Simulation summary

Within r2SCAN meta-GGA, Ti6BiN in R-3m is found to have an interband part of Im ε(ω) at a photon energy of 0.5 eV of 48, an interband part of Im ε(ω) at a photon energy of 0.75 eV of 33, an interband part of Im ε(ω) at a photon energy of 1 eV of 27, an interband part of Im ε(ω) at a photon energy of 1.25 eV of 27, an interband part of Im ε(ω) at a photon energy of 1.5 eV of 27 and an interband part of Im ε(ω) at a photon energy of 2 eV of 30.